{"formula": "SnCaTeO6 (10-11)", "sg": "No. 149", "xc": "r²SCAN", "remark": "may be polar", "surface energy γ [J/m^2]": 1.2}
{"formula": "α-MnSrO3 (10-12)", "sg": "No. 194", "case": "top layer half a layer of O, then Mn", "xc": "r2SCAN+U", "surface energy γ [J/m^2]": 1.3}
{"formula": "Tl2PbZrSe4", "sg": "C2/c", "case": "(20-1) surface", "xc": "r²SCAN", "surface energy γ [J/m^2]": 0.2}
{"formula": "CoCuS4 (001)", "sg": "No. 14", "xc": "r²SCAN", "surface energy γ [J/m^2]": 0.4}
{"formula": "Li5AgIn4Al2Te12", "sg": "C2", "case": "(051) surface", "xc": "r²SCAN", "surface energy γ [J/m^2]": 0.4}
{"formula": "NbTi2O6 (2-1-11)", "sg": "No. 162", "xc": "r²SCAN", "surface energy γ [J/m^2]": 1.0}
{"formula": "Pd4Sb (0001)", "sg": "No. 166", "xc": "r²SCAN", "surface energy γ [J/m^2]": 1.0}
{"formula": "sphene (TiCaSiO5)", "sg": "No. 15", "case": "(100) face, top layer O, then O and CaTiSiO", "xc": "r²SCAN", "surface energy γ [J/m^2]": 0.8}
{"formula": "Mo3Ta2Mg2N8 (102)", "sg": "No. 63", "xc": "r²SCAN", "remark": "may be polar", "surface energy γ [J/m^2]": 2.5}
{"formula": "Pt3AuSb8", "sg": "R-3", "case": "(0001) surface, 11.3 Å film", "xc": "GGA-PBEsol", "surface energy γ [J/m^2]": 1.2}
{"formula": "BaScCuSe3", "sg": "P21/m", "case": "(010) surface, 6.0 Å film", "xc": "PET-MAD-S 1.6 (machine-learned potential)", "surface energy γ [J/m^2]": 0.7}
{"formula": "SrCuGe", "sg": "P-6m2", "case": "(11-20) surface, 10.4 Å film", "xc": "GGA-PBEsol", "surface energy γ [J/m^2]": 1.0}